First-principles data

* BaVSe3 in P21/m, No. 11: r2SCAN+rVV10 electron effective mass 1.60 electron masses
* RbNaAuAs in Ama2, No. 40: DFT-PBEsol electron effective mass 0.33 electron masses
* C6H6O3 in P-1: r2SCAN+rVV10 electron effective mass 3.50 electron masses
* HfSn2PtS8 in C2/m: DFT-r2SCAN electron effective mass 0.41 electron masses
* Rb3AgF4 in Pmn21: DFT-r2SCAN electron effective mass 0.59 electron masses
* SrThF6 in Fm-3m: DFT-r2SCAN electron effective mass 0.68 electron masses
* C6H8N3S5Re in P-1: MGGAC electron effective mass 3.28 electron masses
* Ca2TaWO6 in P21/c, No. 14: r2SCAN+U electron effective mass 2.40 electron masses